When orthorhombic As5Ga2In3 [Imm2, #44] is calculated with r2SCAN, the conventional cell volume is 521.7 Å³, the number of formula units Z is 2 and the volume per atom is 26.08 Å³.
When hexagonal AgFe2O4Rb [P6_322, #182] is calculated with r2SCAN+U, the unit cell volume (16 atoms) is 254.6 Å³.
When BS [P-3m1] is calculated with rev-vdW-DF2, the unit cell volume (Z = 2) is 55.13 Å³.
When orthorhombic BeDy2Ru2Si3 [Amm2, #38] is calculated with r2SCAN, the unit cell volume (16 atoms) is 271.8 Å³ and the volume per atom is 16.99 Å³.
We ran r2SCAN on monoclinic AtS8Si2Y3 [C2/c, #15] and found that its unit-cell volume is 1277 Å³ and its number of formula units Z is 4.
When trigonal AlCGaO [P3m1, #156] is calculated with PBEsol, the conventional cell volume (4 atoms) is 47.87 Å³.
When tetragonal CdPb4Se2Te3 [I4mm, #107] is calculated with GFN1-xTB (tight binding), the unit cell volume is 567.5 Å³ and the number of formula units Z is 2.
We ran rMS-RPBEl on Mg2LaTaO6 [R-3] and found that its cell volume V (hexagonal axes) is 394.5 Å³ and its number of formula units Z is 3.
We ran PBE+U on hexagonal BiMn3O6 [P6_3mc, #186] and found that its volume of the conventional unit cell (20 atoms) is 250.8 Å³.
We ran r2SCAN+rVV10 on monoclinic C3H10NBr [P2_1/m, #11] and found that its conventional cell volume is 267.6 Å³, its number of atoms in the cell is 30 and its volume per atom is 8.920 Å³.
We ran r2SCAN+rVV10 on monoclinic Ba2LaNbO6 [C2/m, #12] and found that its unit-cell volume is 320.4 Å³ and its number of atoms in the cell is 20.
We ran r2SCAN on orthorhombic Hg4O4S [Cccm, #66] and found that its volume of the conventional unit cell is 878.4 Å³, its number of atoms in the cell is 36 and its volume per atom is 24.40 Å³.
When monoclinic CuIn2 [C2/c, #15] is calculated with r2SCAN+SOC, the unit-cell volume is 243.1 Å³, the number of formula units Z is 4 and the volume per atom is 20.26 Å³.
When monoclinic CK2P2 [C2/m, #12] is calculated with optB86b-vdW, the volume of the conventional unit cell (10 atoms) is 282.3 Å³.
When orthorhombic CSiTi2 [Pmc2_1, #26] is calculated with LDA, the unit cell volume is 90.87 Å³ and the number of formula units Z is 2.
We ran PET-OMAD-S+D3(BJ) (machine-learned potential) on HfZrSnS6 [P3m1] and found that its cell volume (9 atoms) is 185.4 Å³.
When trigonal C6Ta3Ti2W [P-3m1, #164] is calculated with r2SCAN, the unit cell volume (Z = 1) is 128.1 Å³ and the volume per atom is 10.68 Å³.
When orthorhombic Ni4Si3SnY2 [Amm2, #38] is calculated with HSE06, the unit cell volume (20 atoms) is 317.9 Å³ and the volume per atom is 15.89 Å³.
We ran PBEsol on monoclinic Cu2LiMgSc8Zn4 [P2/m, #10] and found that its conventional cell volume (16 atoms) is 293.3 Å³.
When Ag2Ni2Mo3O12 [P212121] is calculated with r2SCAN+U, the cell volume V is 1035 Å³ and the number of formula units Z is 4.
When tetragonal O4SnV [I4_1md, #109] is calculated with r2SCAN+U, the cell volume is 263.3 Å³, the number of formula units Z is 4 and the volume per atom is 10.97 Å³.
When Pb2O3 [Pmn21] is calculated with r2SCAN, the cell volume is 146.4 Å³, the number of atoms in the cell is 10 and the volume per atom is 14.64 Å³.
When hexagonal NbTe4W [P-6m2, #187] is calculated with r2SCAN+rVV10, the unit cell volume is 158.9 Å³, the number of atoms in the cell is 6 and the volume per atom is 26.48 Å³.
We ran PET-OMat-S (machine-learned potential) on LaPdGa2Si [Imm2] and found that its cell volume V is 193.0 Å³ and its number of atoms in the cell is 10.
We ran MACE-MPA-0 (machine-learned potential) on KZnLuH6 [P3m1] and found that its unit cell volume (Z = 1) is 90.76 Å³.
We ran r2SCAN on tetragonal La2Pt3RhSi4 [P-4m2, #115] and found that its unit-cell volume is 180.4 Å³, its number of atoms in the cell is 10 and its volume per atom is 18.04 Å³.
When monoclinic O3PbSi [P2/c, #13] is calculated with vdW-DF3-opt2, the unit cell volume (60 atoms) is 895.2 Å³.
When tetragonal MgO3Zr [I4/mcm, #140] is calculated with PBE, the unit cell volume is 253.4 Å³, the number of atoms in the cell is 20 and the volume per atom is 12.67 Å³.
When monoclinic C2GeSi3 [Cm, #8] is calculated with SevenNet-l3i5 (machine-learned potential), the cell volume V is 327.4 Å³ and the number of formula units Z is 4.
When olivine-type InLiO4Si is calculated with HSE06, the unit cell volume (28 atoms) is 309.4 Å³.
We ran r2SCAN on CaNi3Sn2 [P63/mmc] and found that its unit-cell volume is 219.5 Å³, its number of atoms in the cell is 12 and its volume per atom is 18.29 Å³.
When orthorhombic KN5 [Pnma, #62] is calculated with r2SCAN, the volume of the conventional unit cell is 368.2 Å³, the number of formula units Z is 4 and the volume per atom is 15.34 Å³.